| Formula | Symmetry | Case | Method | Remark | Result |
|---|---|---|---|---|---|
| Sc<sub>2</sub>Co | C2/m, No. 12 | - | r2SCAN | - | theoretical energy gap 0.0 eV |
| CaCd(OH)<sub>2</sub>Cl<sub>2</sub> | P3m1, No. 156 | - | r2SCAN+rVV10 | - | electron effective mass for density of states calculations 0.48 mₑ; effective density of states in the conduction band at room temperature 8.4e+18 cm⁻³; energy of the next conduction band above the lowest one 2.65 eV; valence-band hole effective mass 3.3 mₑ; m<sub>dh</sub>* 12 mₑ; valence band effective density of states N<sub>v</sub> at room temperature 1.1e+21 cm⁻³ |
| Sr2TlSi2 | Cmmm | - | r2SCAN | - | electric field gradient V<sub>zz</sub> at Sr -2.07 ×10²¹ V/m²; EFG asymmetry (Sr) 0.64; abs(C<sub>Q</sub>) for Sr 15.3 MHz; highest Sr NQR frequency 2.46 MHz; electric field gradient V<sub>zz</sub> at Tl 20.1 ×10²¹ V/m²; EFG asymmetry (Tl) 0.63 |
| Ga<sub>4</sub>ON<sub>3</sub> | P-43m, No. 215 | - | r2SCAN | - | lowest of the three principal plasma energies 4.16 eV; second-largest principal plasma energy ħω_p as a fraction of the largest 1; flat-surface solar absorptance 51 %; T<sub>vis</sub> (daylight, 200 nm thick film) 56 %; quasi-static Q<sub>LSPR</sub> (−ε<sub>1</sub>/ε<sub>2</sub>) at 555 nm 0.00; reflectivity at 555 nm 1 % |
| Ba<sub>2</sub>Co(AsO<sub>4</sub>)<sub>2</sub> | P-1, No. 2 | T/K = 600 | r2SCAN+U | - | upper cut-off frequency enclosing 50% of the integrated spectral thermal conductivity κ(ω) for 100 nm grains 47 cm^-1; upper cut-off frequency enclosing 90% of the integrated spectral thermal conductivity κ(ω) for 100 nm grains 214 cm^-1 |
| Er<sub>5</sub>Tl<sub>3</sub> | I4/mcm, No. 140 | - | r2SCAN | - | small-sphere absorption in water over the 400–700 nm range 22 μm²/μm³; small-sphere absorption in water over the 700–1350 nm range 5.2 μm²/μm³ |
| Ni<sub>3</sub>Ti deposited on HfO<sub>2</sub> | - | - | r2SCAN | a learned potential made the glass; this method failed a lab check: effective work function on HfO₂ | effective work function (EWF) 4.089 eV |
| SrInF<sub>5</sub> | C2/c, No. 15 | (110)-oriented surface, outermost layer F, subsurface F and Sr, from the bulk band edges | r2SCAN | - | surface EA 3.1 eV |
| Y12GaAl7 | I4/mcm | - | r2SCAN | - | atomic volume 26 Å³ per atom |
| BaSO<sub>4</sub> | Pnma, No. 62 | free holes | HSE06 with spin–orbit coupling | The holes are so heavy that they may hop rather than move in bands, which the calculation assumes | absolute Seebeck coefficient S(T = 300 K) at doping level N = 1e+18 cm⁻³ 771 μV/K; absolute Seebeck coefficient S(T = 300 K) at doping level N = 1e+19 cm⁻³ 572 μV/K; absolute Seebeck coefficient S(T = 300 K) at doping level N = 1e+20 cm⁻³ 375 μV/K; absolute Seebeck coefficient S(T = 300 K) at doping level N = 1e+21 cm⁻³ 187 μV/K |
| Sc<sub>2</sub>CoPd | P4/mmm, No. 123 | - | r2SCAN | - | energy width ΔE of the hyperbolic window 0.00 eV; absorptive part ε<sub>2</sub> of the interband dielectric function averaged from 800 to 2500 nm 19 |
| TiSi<sub>2</sub>(010) [Cmcm] on a CrSBr(001) substrate | - | - | r2SCAN+rVV10 | this method failed a lab check: work of separation | interface separation energy 0.965 J m⁻² |
| CuMgPtO<sub>4</sub> | Imma, No. 74 | - | r2SCAN | - | a-axis electron effective mass 8.9 mₑ; c-axis electron effective mass 17 mₑ; effective mass of electrons along the crystallographic b axis 20 mₑ |
| CsRbGeSe<sub>2</sub>S | C2/m, No. 12 | - | HSE06 | - | theoretical direct gap E<sub>g</sub>^dir 3.00 eV; theoretical electronic band gap E<sub>g</sub> with SOC included 2.94 eV |
| Rb<sub>2</sub>NiHCl<sub>6</sub> | C2/m, No. 12 | - | HSE06 | - | theoretical energy gap 2.0 eV |
| NbCu3Al | Cmcm | - | r2SCAN | - | D<sub>calc</sub> 7.672 g/cm^3; average nearest-neighbor distance ⟨d<sub>NN</sub>⟩ 2.560 angstrom; lattice parameter a 4.160 angstrom; b lattice parameter 15.54 angstrom; cell length c 4.158 angstrom; average of the 14 shortest interatomic distances from the Nb site 2.786 angstrom |
| K<sub>4</sub>CoIr<sub>3</sub>S<sub>8</sub> | R-3m, No. 166 | - | r2SCAN | - | atomic volume 20 Å³ per atom |
| ZnIrTaO<sub>6</sub> | P4<sub>2</sub>nm, No. 102 | T/K = 600 | r2SCAN | - | force from third-order IFCs as % of that from second-order IFCs at classical thermal displacements 21; percent of heat-carrying phonon scattering due to four-phonon processes 13; percentage of lattice thermal conductivity from wave-like tunnelling 23 |
| Na<sub>4</sub>Tb<sub>3</sub>PuS<sub>8</sub> | R-3m, No. 166 | - | r2SCAN shifted to the HSE06 gap | - | refractive index for 589 nm light polarised normal to the c axis 2.27; index of refraction along c at a wavelength of 589 nm 2.10 |
| Be<sub>4</sub>Te<sub>3</sub>Se | Amm2, No. 38 | (010)-plane biaxial strain: +1% | HISS | - | wavenumber of the lowest-lying optical phonon at the Brillouin zone centre (negative if imaginary) 32.43 cm^-1 |
| W2Ni6Ru | C2/m | - | r2SCAN | - | ε<sub>2</sub>^inter(0.5 eV) 103; ε<sub>2</sub>^inter(0.75 eV) 72; ε<sub>2</sub>^inter(1 eV) 61; ε<sub>2</sub>^inter(1.25 eV) 48; ε<sub>2</sub>^inter(1.5 eV) 43; ε<sub>2</sub>^inter(2 eV) 39 |
| Fe<sub>2</sub>CoInN | P4/mmm, No. 123 | - | r2SCAN with spin–orbit coupling | - | μ<sub>orb</sub> of N (spins ∥ a) 0.004 Bohr magnetons |
| YVO<sub>4</sub>(110)–Cu(001) interface | - | - | r2SCAN+rVV10 with HSE06 band edges | - | n-SBH 0.35 eV |
| SrCa2BN3 | P4/mmm | electrons | r2SCAN with spin–orbit coupling | The undoped crystal's own electrons and holes change the coefficient by 10 μV/K or more up to 10¹⁸ per cm³ at 600 K and up to 10¹⁹ at 900 K, and the second set's often at heavier doping and lower temperature too. Those values hang on the gap, and on giving electrons and holes the same relaxation time. r2SCAN usually makes a gap too narrow. HSE06 gives these bands a gap of 0.87 eV | absolute Seebeck coefficient S(T = 900 K) at doping level N = 1e+18 cm⁻³ -105 μV/K; absolute Seebeck coefficient S(T = 900 K) at doping level N = 1e+19 cm⁻³ -234 μV/K; absolute Seebeck coefficient S(T = 900 K) at doping level N = 1e+20 cm⁻³ -149 μV/K |
| ilmenite-type CaSnO<sub>3</sub> | - | chlorine replacing oxygen, at the allowed chemical potentials that minimize its formation energy | r2SCAN with HSE06 band edges | further charges may be stable | formation energy in the -1 charge state with the Fermi level at the valence band maximum 8.26 eV |
| Mn2TaGa | P4/mmm | - | r2SCAN | - | net magnetization 1.0 Bohr magnetons per atom |
| Cr<sub>2</sub>MnIr<sub>9</sub> | P-1, No. 2 | - | r2SCAN | - | Fermi-level DOS including spin-orbit effects 0.77 per eV per atom; cohesive energy per atom with spin-orbit coupling (SOC) 5.80 eV/atom |
| α-CuMoO<sub>4</sub> | - | - | HSE06 | - | theoretical direct gap E<sub>g</sub>^dir 3.82 eV |
| Mg<sub>4</sub>PtBi | C2/c, No. 15 | - | r2SCAN | - | theoretical energy gap 0.0 eV |
| Ca<sub>6</sub>Co<sub>3</sub>FeO<sub>12</sub> | C2, No. 5 | - | HSE06 | - | clamped-ion dielectric permittivity ε(∞) 4.53; refr. index 2.13; birefringence magnitude 0.327; electronic zero-frequency reflectivity R(0) 0.130; electronic contribution to the polarizability 31.8 Å³ per formula unit |
| HfTa<sub>2</sub>C<sub>3</sub> | Immm, No. 71 | (010)-oriented surface | r2SCAN | - | surface energy per unit area 1.8 J m⁻² |
| Sr<sub>4</sub>SeS<sub>3</sub> | Pm-3m, No. 221 | (110)-oriented surface | r2SCAN | - | surface energy per unit area 0.7 J m⁻² |